DFT results

CsErMnCl6 (P312)
functional: r2SCAN+U+rVV10
avg. Bader charge (Cs): 0.90 e
avg. Bader charge (Er): 2.13 e
avg. Bader charge (Mn): 1.46 e
avg. Bader charge (Cl): -0.75 e

orthorhombic InAgLa (Imm2)
functional: r²SCAN
avg. Bader charge (La): 1.44 e
avg. Bader charge (Ag): -0.82 e
avg. Bader charge (In): -0.62 e

CsLi3Pb4Cl12 (Im-3)
functional: r2SCAN+rVV10
avg. Bader charge (Cs): 0.88 e
avg. Bader charge (Li): 0.92 e
avg. Bader charge (Pb): 1.34 e
avg. Bader charge (Cl): -0.75 e

La2RhSi3 (P6/mmm)
functional: r²SCAN
avg. Bader charge (La): 1.52 e
avg. Bader charge (Rh): -1.26 e
avg. Bader charge (Si): -0.60 e

eta6-Sn4Cu5 (C2)
functional: r²SCAN
avg. Bader charge (Cu): -0.18 e
avg. Bader charge (Sn): 0.23 e

orthorhombic CuFrF5 (Immm)
functional: r²SCAN
avg. Bader charge (Fr): 0.97 e
avg. Bader charge (Cu): 1.82 e
avg. Bader charge (F): -0.56 e

trigonal PdPbTeO6 (P-31c)
functional: r²SCAN
avg. Bader charge (Pb): 1.59 e
avg. Bader charge (Pd): 1.52 e
avg. Bader charge (Te): 3.35 e
avg. Bader charge (O): -1.08 e

orthorhombic InAu10Sr (Pmmm)
functional: r²SCAN
avg. Bader charge (Sr): 1.52 e
avg. Bader charge (Au): -0.23 e
avg. Bader charge (In): 0.73 e

rhombohedral Ca2AsI (R-3m)
functional: r2SCAN+rVV10
avg. Bader charge (Ca): 1.45 e
avg. Bader charge (As): -2.03 e
avg. Bader charge (I): -0.86 e

CsGd(CO3)2 (P-1)
functional: r²SCAN
avg. Bader charge (Cs): 0.90 e
avg. Bader charge (Gd): 2.29 e
avg. Bader charge (C): 2.35 e
avg. Bader charge (O): -1.31 e

FrEuBi (P4/nmm)
functional: r2SCAN+rVV10
avg. Bader charge (Fr): 0.65 e
avg. Bader charge (Eu): 1.19 e
avg. Bader charge (Bi): -1.84 e

Cs4La3NpS8 (R-3m)
functional: r2SCAN+rVV10
avg. Bader charge (Cs): 0.79 e
avg. Bader charge (La): 1.92 e
avg. Bader charge (Np): 1.91 e
avg. Bader charge (S): -1.35 e